Computed values

* ZnAuCsSe2 [Cmme]: MACE-MPA-0 (machine-learned potential) cell volume V 627.6 Å³, number of atoms in the cell 20
* Bi4OTe3IF3 [P3m1]: r2SCAN+rVV10 unit cell volume (Z = 1) 296.9 Å³, volume per atom 24.74 Å³
* Cr3Ag3SeS2Te3 [Cm]: PBEsol unit cell volume 522.3 Å³, number of atoms in the cell 24
* CdPt2Al [P4/mmm]: r2SCAN cell volume 62.82 Å³, number of atoms in the cell 4
* zinc-blende TiC [F-43m]: LDA unit-cell volume (Z = 4) 100.7 Å³
* In4Sb3P [Cm]: PBEsol cell volume (16 atoms) 514.0 Å³
* VTi3Ta2C3 [P3m1]: PBEsol cell volume V 114.5 Å³, number of formula units Z 1
* AlBa2Se3 [C2/m]: r2SCAN+rVV10 cell volume 818.9 Å³, number of formula units Z 4, volume per atom 34.12 Å³
* Mg2Ca2SiGe [Cm]: MACE-MPA-0 (machine-learned potential) unit cell volume 1109 Å³, number of atoms in the cell 48
* Cu2YLuO4 [R-3m]: optB86b-vdW unit cell volume (hexagonal axes, 24 atoms) 359.5 Å³
* NiPt2Si6 [P-3m1]: LDA unit cell volume 133.9 Å³, number of atoms in the cell 9
* Sr3Rh2O6 [R-3c]: r2SCAN conventional cell volume (hexagonal axes, Z = 6) 887.0 Å³, volume per atom 13.44 Å³
* C19H14F6N2 [P-1]: LDA (remark: doubtful: the cell isn't fully relaxed) unit cell volume (Z = 2) 766.7 Å³
* Fe3N (triiron nitride) [P6_322]: SevenNet-l3i5 (machine-learned potential) unit cell volume 81.16 Å³, number of formula units Z 2
* DyVO4 [I41/amd]: PBEsol conventional cell volume (Z = 4) 317.0 Å³, volume per atom 13.21 Å³
* NbTaZnN4 [Imma]: mBEEF conventional cell volume 332.5 Å³, number of atoms in the cell 28